compound	space group	method	result
LiZnSnSbO6	R3	r2SCAN+rVV10	unit cell volume (hexagonal axes, 30 atoms) 333.3 Å³
BaSrZn2Sn2	P-3m1	MACE-MPA-0 (machine-learned potential)	cell volume V (6 atoms) 180.3 Å³; volume per atom 30.06 Å³
NaBZrO4	I-4	r²SCAN	volume of the conventional unit cell 191.9 Å³; number of atoms in the cell 14
LaYGa2O6	P4/mmm	r²SCAN	conventional cell volume (Z = 1) 112.9 Å³; volume per atom 11.29 Å³